LiLu2NbO6 (R3) was studied in MACE-MPA-0 (machine-learned potential), where its volume equals 13.0 Å3/atom.

YbCo2Ga2 (I4/mmm, tetragonal) was studied in MACE-MPA-0 (machine-learned potential), where its volume equals 16.4 Å3/atom.